{"compound": "tetragonal Cr3 Mn4", "space_group": "I4/mmm, no. 139", "system": "(001) face, 9.7 Å thick", "method": "v2-sregTM", "D(E) averaged from about 0.2 eV below to about 0.2 eV above EF [states/eV per atom]": 1.118}
{"compound": "orthorhombic Pd4 Ti5 Zn1", "space_group": "Pmmm, no. 47", "method": "DFT (r2SCAN)", "magnetization M [μB per atom]": 0.00}
{"compound": "Fe5Si3", "space_group": "P63/mcm", "method": "PBEsol+DMFT", "long-time d-shell moment in the paramagnet (maximum over sites) [μ_B]": 1.057, "maximum instantaneous local moment of a d shell [μ_B]": 1.988}
{"compound": "monoclinic Ag3 F6 Mn1", "space_group": "P2_1/c, no. 14", "method": "r2SCAN+U", "magnetization M [μB per atom]": 0.40}
{"compound": "orthorhombic Ba4 S3 Se1", "space_group": "Cmmm, no. 65", "system": "vacancy on the S sublattice (VS), 4e site (0.25, 0.25, 0)", "method": "r2SCAN+rVV10 with HSE06 band edges", "remark": "further charges may be stable", "double donor level (+2/+1) above Ev [eV]": 1.70, "double donor level (+2/+1) below Ec [eV]": 1.29, "donor level (+1/0) above Ev [eV]": 2.97, "donor level (+1/0) below Ec [eV]": 0.02}
{"compound": "orthorhombic C1 Mg4 N4", "space_group": "Pnma, no. 62", "system": "(102) face", "method": "DFT (r2SCAN)", "specific surface energy [J/m^2]": 1.30}
{"compound": "trigonal Se", "space_group": "P3_121, no. 152", "system": "shear strain of +1.12% between the [0001] and [1-100] directions", "method": "r2SCAN+D3(BJ)", "lowest ω_opt(Γ) (< 0 if imaginary) [cm⁻¹]": 107.0}
{"compound": "hexagonal B2 Ru3 Yb1", "space_group": "P6/mmm, no. 191", "method": "DFT-PBEsol", "remark": "doubtful: two programs disagree under PBEsol", "ΔEf [eV per atom]": -0.35}
{"compound": "monoclinic Ag1 Hg2 In1 Se4", "space_group": "Cm, no. 8", "method": "DFT (r2SCAN)", "magnetization M [μB per atom]": 0.00}
{"compound": "monoclinic YTaO4(010)/trigonal Pr2O2S(0001)", "method": "r2SCAN+rVV10 with HSE06 band edges", "remark": "4f levels left out", "valence band offset of YTaO4 with respect to Pr2O2S [eV]": -2.30, "conduction band offset of YTaO4 with respect to Pr2O2S [eV]": -0.55}
{"compound": "orthorhombic Ca1 Fe4 O6", "space_group": "Cmcm, no. 63", "method": "r2SCAN+U", "magnetization M [μB per atom]": 0.00}
{"compound": "orthorhombic C1 Si1", "space_group": "Pbam, no. 55", "method": "r2SCAN+rVV10", "magnetization M [μB per atom]": 0.00}
{"compound": "orthorhombic Ba6 Gd2 O18 Te3", "space_group": "Immm, no. 71", "method": "DFT (r2SCAN)", "ΔEf [eV per atom]": -2.62}
{"compound": "tetragonal Cu1 La2 Pt4 Sb3", "space_group": "P-4m2, no. 115", "method": "DFT (r2SCAN)", "real part of the relative permittivity at 633 nm": 4.0, "imaginary part of the dielectric function at 633 nm": 16}
{"compound": "SrCo6S8", "space_group": "R-3", "method": "hybrid DFT (HSE06)", "calculated energy band gap [eV]": 0.73}
{"compound": "monoclinic Au3 Ti1 Zn1", "space_group": "C2/m, no. 12", "method": "DFT (r2SCAN)", "Ti-site Vzz [×10²¹ V/m²]": 0.63, "EFG asymmetry parameter η at the Ti site": 0.27, "magnitude of e²qQ/h at the Ti site [MHz]": 3.74, "highest nuclear quadrupole resonance frequency of titanium [MHz]": 0.796, "Zn-site Vzz [×10²¹ V/m²]": 2.00, "EFG asymmetry parameter η at the Zn site": 0.29}
{"compound": "monoclinic Fe2 Ir1 Pd8", "space_group": "C2/m, no. 12", "method": "DFT (r2SCAN)", "D_calc [g/cm3]": 12.00, "average nearest-neighbor distance [Å]": 2.645, "lattice constant a [Å]": 13.88, "b [Å]": 3.901, "cell length c [Å]": 6.183, "β (conventional cell) [°]": 107.2}
{"compound": "Fe6GaGe", "space_group": "P4/mmm", "method": "PBEsol+DMFT", "long-time d-shell moment in the paramagnet (maximum over sites) [μ_B]": 1.797, "maximum instantaneous local moment of a d shell [μ_B]": 2.335}
{"compound": "tetragonal Be1 Cu2 Sn1 Te4", "space_group": "I-4, no. 82", "method": "r2SCAN+rVV10", "bulk modulus K [GPa]": 57}
{"compound": "tetragonal Co1 La2 N1 Pd1", "space_group": "P4/mmm, no. 123", "method": "DFT (r2SCAN)", "magnetization M [μB per atom]": 0.00}
{"compound": "orthorhombic Al1 Mg2 N4 Ta1", "space_group": "Pmn2_1, no. 31", "method": "DFT (r2SCAN)", "√⟨u²⟩ per Cartesian component for Mg at 0 K [Å]": 0.049, "√⟨u²⟩ per Cartesian component for Al at 0 K [Å]": 0.043, "√⟨u²⟩ per Cartesian component for Ta at 0 K [Å]": 0.027, "√⟨u²⟩ per Cartesian component for N at 0 K [Å]": 0.051}
{"compound": "Ba2Mn(PO4)2", "space_group": "P21/c", "method": "r2SCAN+U", "n(Ba 5p) per atom summed over filled states": 5.9, "occupied Ba 5p band center relative to the valence band maximum [eV]": -11.38, "n(Mn 3d) per atom summed over filled states": 5.2, "occupied Mn 3d band center relative to the valence band maximum [eV]": -2.06, "n(P 3p) per atom summed over filled states": 1.1, "occupied P 3p band center relative to the valence band maximum [eV]": -5.75}
{"compound": "monoclinic O2 Sb2 Se3 Sr2", "space_group": "C2/m, no. 12", "system": "mobile holes (h⁺)", "method": "HSE06 + SOC", "maximum power factor per unit relaxation time (PF/τ) for Seebeck magnitudes ≥ 100 μV/K at 300 K [×10¹⁰ W/(m K² s)]": 4.5, "maximum power factor per unit relaxation time (PF/τ) for Seebeck magnitudes ≥ 100 μV/K at 600 K [×10¹⁰ W/(m K² s)]": 25}
{"compound": "hexagonal As2 O6 Sr1", "space_group": "P6_3/mcm, no. 193", "method": "hybrid DFT (HSE06)", "calculated energy band gap [eV]": 5.57}